Simulation summary

MgIrP (Pnma), Zn at the Mg position, 1 in 8 by HSE06 -> energy of substitution 1.2 eV
zincite (zinc monoxide), S at the O position adjacent to S at the O position by r2SCAN -> complex binding energy for S_O× + S_O× ⇌ (S_O-S_O)× (positive = bound) -0.08 eV
HoFe6Sn6 (Immm) by r2SCAN -> formation energy -0.1 eV atom⁻¹
C14H8ClNO2 (P212121), at 1.5 GPa by HSE06+D3(BJ) (remark: doubtful: the cell isn't fully relaxed) -> calculated E_g (direct) 2.755 eV
BaPt2Zn3 (C2/m) by r2SCAN -> electronic DOS at the Fermi energy 0.35 per eV per atom
Pm-3n Mo3Si(100)/I41/a SrMoO4(101) contact by r2SCAN+rVV10 with HSE06 band edges (remark: this method failed a lab check: a barrier's change between two metals on one substrate) -> Schottky barrier to the conduction band 0.71 eV, Schottky barrier to the valence band 4.48 eV
Cs2TlIF2 (P4/mmm) by r2SCAN+rVV10 -> electron eff. mass (ab plane) 0.94 m_e, c-axis electron effective mass 0.17 m_e
Tl2Hg3Se4 (C2/c) by r2SCAN+rVV10 shifted to the HSE06 gap -> refractive index at 589 nm in a direction 25° from the a axis 3.58, n (λ = 589 nm, E at 51° to c) 3.71, refractive index along the b axis at 589 nm 3.76